Compound & Symmetry & Functional & Electric field gradient V$_{zz}$ at In [×10²¹ V/m²] & Indium electric field gradient (EFG) asymmetry parameter & Modulus of the indium nuclear quadrupole coupling e²Qq/h [MHz] & Highest pure quadrupole resonance frequency of indium [MHz] & Electric field gradient V$_{zz}$ at O [×10²¹ V/m²] & Oxygen electric field gradient (EFG) asymmetry parameter \\
\hline
AuInO$_{2}$ & P6$_{3}$/mmc, #194 & r2SCAN & 9.69 & 0.00 & 181 & 30.1 & 4.70 & 0.00 \\